Computed values

| compound | space group | theory | result |
|---|---|---|---|
| VIr2Ni2 | C2/m | r2SCAN | unit-cell volume 124.9 Å³; number of atoms in the cell 10; volume per atom 12.49 Å³ |
| Zr4Fe2IrRh | P4/mmm | PET-OMat-S (machine-learned potential) | cell volume (8 atoms) 137.8 Å³; volume per atom 17.22 Å³ |
| hexagonal cesium cadmium bromide | - | PBEsol | cell volume 336.8 Å³; number of formula units Z 2 |
| Be2Zn2Te3S | Pm | SevenNet-l3i5+D3(BJ) (machine-learned potential) | volume of the conventional unit cell 181.9 Å³; number of formula units Z 1 |
| Ca2CN2BrI | Cm | PET-MAD-S 1.6 (machine-learned potential) | unit cell volume (14 atoms) 325.2 Å³ |
| AuBP2 | P42/ncm | r2SCAN | cell volume 268.6 Å³; number of atoms in the cell 16 |
| Tl2FBr | R-3m | SevenNet-l3i5 (machine-learned potential) | unit cell volume (hexagonal axes) 352.6 Å³; number of atoms in the cell 12 |
| Ca2SrBr6 | P-62m | PBEsol | volume of the unit cell (Z = 1) 245.5 Å³ |
| CoNiGeSi | Pm | SevenNet-0 (machine-learned potential) | volume of the unit cell 101.2 Å³; number of atoms in the cell 8 |
| RbK3O | P63/mmc | PBEsol | cell volume V (10 atoms) 523.4 Å³ |
| ReMoB2 | Amm2 | r2SCAN | unit-cell volume (8 atoms) 80.99 Å³ |
| Sn2OF2 | Amm2 | r2SCAN+rVV10 | unit cell volume 176.7 Å³; number of formula units Z 2 |